DFT results

## trigonal GeSi7C8 (P3m1, #156)
DFT-PBE results
conventional cell volume: 171.2 Å³
number of formula units Z: 1
volume per atom: 10.70 Å³

## Hf4AuInN2 (P-6m2)
DFT-r2SCAN results
volume of the unit cell (Z = 1): 130.5 Å³

## Li3OCl (Pm-3m)
DFT-HSE06 results
unit cell volume: 57.00 Å³
number of formula units Z: 1
volume per atom: 11.40 Å³

## K2ZrO3 (Pnma)
DFT-PBEsol results
cell volume: 422.3 Å³
number of atoms in the cell: 24